Task: estimate the r²SCAN result for monoclinic CsNpO4 [P21/c, No. 14].
Answer: ΔE_hull 0.0 meV atom⁻¹, cohesive energy per atom 5.37 eV atom⁻¹, D_calc 6.42 g/cm³ and DFT+SOC formation energy -2.685 eV atom⁻¹

Task: estimate the r²SCAN result for Ca(BF4)F [C2/c].
Answer: ΔE_hull 74 meV atom⁻¹, cohesive energy per atom 5.36 eV atom⁻¹ and D_calc 2.27 g/cm³

Q: What does r²SCAN give for monoclinic Cu5O2(SeO3)2Cl2 [P21/c, No. 14]?
A: The ΔE_hull is 0.0 meV atom⁻¹, the cohesive energy per atom is 3.73 eV atom⁻¹ and the D_calc is 4.83 g/cm³.

Task: estimate the r²SCAN+U+rVV10 result for KUVCl6 [P-31c].
Answer: ΔE_hull 70 meV atom⁻¹, D_calc 3.40 g/cm³ and DFT+SOC formation energy -1.979 eV atom⁻¹